DFT results

Task: estimate the r2SCAN result for Sr2LaCu4O8 (space group Cmmm).
Answer: energy above the convex hull 23 meV per atom, E_coh 4.93 eV/atom, electronic DOS g(EF) 0.15 per eV per atom, Sommerfeld parameter γ from the bare DOS at EF 5.2 mJ/(mol K²) and ρ_calc 5.85 g/cm^3

Task: estimate the r2SCAN result for Ni12InSn3 (space group P4/mmm).
Answer: energy above the convex hull 23 meV per atom, E_coh 4.36 eV/atom, electronic DOS g(EF) 0.63 per eV per atom, Sommerfeld parameter γ from the bare DOS at EF 23.5 mJ/(mol K²), ρ_calc 9.70 g/cm^3 and ΔHf (incl. SOC) -0.106 eV/atom

Task: estimate the r²SCAN+rVV10 result for MnSnTe2 (space group R-3m).
Answer: S_vib(50 K) 34.4 J/(mol K), S_vib(100 K) 85.2 J/(mol K), S_vib(200 K) 149.2 J/(mol K), S_vib(298 K) 188.0 J/(mol K), S_vib(600 K) 256.8 J/(mol K) and S_vib(1000 K) 307.6 J/(mol K)

Q: What does r²SCAN+rVV10 give for lizardite-2H1 (Mg3Si2O5(OH)4)?
A: The heat capacity at constant volume (50 K) is 16 J/(mol K), the heat capacity at constant volume (100 K) is 72 J/(mol K), the heat capacity at constant volume (200 K) is 191 J/(mol K), the heat capacity at constant volume (298 K) is 268 J/(mol K), the heat capacity at constant volume (600 K) is 364 J/(mol K) and the heat capacity at constant volume (1000 K) is 400 J/(mol K).
When Mg3Si2O5(OH)4 (antigorite) is measured, the heat capacity is 65.47 cal/(mol K) (298 K).

Q: What does r2SCAN give for CoMnCr4S8 (space group F-43m)?
A: The S_vib(50 K) is 17 J/(mol K), the S_vib(100 K) is 77 J/(mol K), the S_vib(200 K) is 221 J/(mol K), the S_vib(298 K) is 336 J/(mol K), the S_vib(600 K) is 564 J/(mol K) and the S_vib(1000 K) is 739 J/(mol K).

Q: What does r²SCAN+U give for trirutile NiSb2O6?
A: The S_vib(50 K) is 5.4 J/(mol K), the S_vib(100 K) is 28.8 J/(mol K), the S_vib(200 K) is 90.0 J/(mol K), the S_vib(298 K) is 147.6 J/(mol K), the S_vib(600 K) is 278.1 J/(mol K) and the S_vib(1000 K) is 386.1 J/(mol K).

Task: estimate the r2SCAN result for SrZnGaAl2 (space group I4mm).
Answer: energy above the convex hull 0.0 meV per atom, E_coh 3.07 eV/atom, electronic DOS g(EF) 0.23 per eV per atom, Sommerfeld parameter γ from the bare DOS at EF 2.75 mJ/(mol K²) and ρ_calc 4.49 g/cm^3

Task: estimate the PBEsol+DMFT result for TiTaSi (space group P4/nmm).
Answer: electronic specific heat coefficient Cel/T 4.842 mJ/(mol K²)

Q: What does r2SCAN give for V4Mo5Cr (space group P4/mmm)?
A: The energy above the convex hull is 44 meV per atom, the E_coh is 5.11 eV/atom, the electronic DOS g(EF) is 0.55 per eV per atom, the Sommerfeld parameter γ from the bare DOS at EF is 12.9 mJ/(mol K²) and the ρ_calc is 8.64 g/cm^3.

Q: What does r²SCAN+U, harmonic, at constant volume give for ScPO4 (space group Pnma)?
A: The phonon heat capacity at 298 K in the harmonic approximation (r2SCAN+U) is 96.6 J/(mol K).
In the lab, ScPO4 (I41/amd) shows a heat capacity of 93.05 J/(mol K) (298 K).

Task: estimate the r2SCAN result for LaCoPdGe2 (space group I-4m2).
Answer: energy above the convex hull 0.0 meV per atom, E_coh 4.82 eV/atom, electronic DOS g(EF) 0.39 per eV per atom, Sommerfeld parameter γ from the bare DOS at EF 4.60 mJ/(mol K²) and ρ_calc 8.01 g/cm^3

Q: What does r2SCAN give for Ac2Zr2O7 (space group Fd-3m)?
A: The S_vib(50 K) is 24 J/(mol K), the S_vib(100 K) is 74 J/(mol K), the S_vib(200 K) is 175 J/(mol K), the S_vib(298 K) is 257 J/(mol K), the S_vib(600 K) is 428 J/(mol K) and the S_vib(1000 K) is 564 J/(mol K).